DFT results

Ti2NbVPt12 in No. 139 by mBEEF (remark: doubtful: the cell isn't fully relaxed) -> conventional cell volume (32 atoms) 469.1 Å³
ZnPd$_2$Ag in #225 by PET-OMat-S (machine-learned potential) -> volume of the conventional unit cell (16 atoms) 248.7 Å³
Ta$_4$Au in #69 by r2SCAN -> unit cell volume 356.2 Å³, number of atoms in the cell 20
BaZrF6 in Cmme by SevenNet-l3i5+D3(BJ) (machine-learned potential) -> volume of the conventional unit cell (32 atoms) 494.3 Å³
Cu$_2$NiWS$_5$ in #11 by HSE06+D3 -> unit cell volume 562.7 Å³, number of formula units Z 4
In$_3$Ga$_3$Se$_2$STe$_3$ in #1 by rVV10 -> unit cell volume (Z = 1) 354.0 Å³
MnTiF$_6$ in #225 by r2SCAN -> cell volume (Z = 4) 497.2 Å³, volume per atom 15.54 Å³
Ra$_2$P$_2$S$_6$ in #2 by r2SCAN+rVV10 -> cell volume 260.3 Å³, number of atoms in the cell 10
Mg$_2$YPd$_3$ in #123 by LDA -> unit cell volume (6 atoms) 100.9 Å³
HgZnS$_2$ in #33 by Stillinger-Weber (force field) -> conventional cell volume 357.0 Å³, number of formula units Z 4
Cd3ZnSe4 in Pm by LDA -> cell volume (8 atoms) 208.0 Å³
Cs2RuO2Cl4 in I4/mmm by r2SCAN+D3(BJ) -> unit-cell volume (18 atoms) 506.3 Å³
HfTaV$_2$C$_4$ in #65 by r2SCAN+SOC -> cell volume V (16 atoms) 167.5 Å³, volume per atom 10.47 Å³
TiNi2Si2 in I4/mmm by HSE06 -> volume of the conventional unit cell (Z = 2) 126.4 Å³
Sr$_2$Co$_2$GaGe in #99 by PBEsol -> volume of the conventional unit cell (Z = 1) 131.4 Å³, volume per atom 21.90 Å³
HfV$_2$B$_2$ in #139 by r2SCAN -> cell volume V (10 atoms) 114.1 Å³
La3Y2LuO9 in P3m1 by PBEsol -> volume of the unit cell 217.2 Å³, number of formula units Z 1
fluorite-type CoSi$_2$ by PBE -> unit cell volume 153.8 Å³, number of formula units Z 4
CaZnSi$_2$ in #166 by r2SCAN+D3(BJ)+SOC -> unit cell volume (hexagonal axes) 230.5 Å³, number of formula units Z 3, volume per atom 19.21 Å³
WCr3O12 in Pm by rVV10 -> conventional cell volume (Z = 1) 194.8 Å³
TbAgSe2 in I41md by HSE06 -> cell volume V 401.3 Å³, number of formula units Z 4, volume per atom 25.08 Å³
pyrophanite (MnTiO3) in R-3 by LAK -> unit cell volume (hexagonal axes) 331.2 Å³, number of formula units Z 6, volume per atom 11.04 Å³
Sc$_5$Tl$_4$ in #193 by r2SCAN -> cell volume 420.1 Å³, number of atoms in the cell 18
wurtzite HgTe in P63mc by PBEsol -> cell volume 138.6 Å³, number of atoms in the cell 4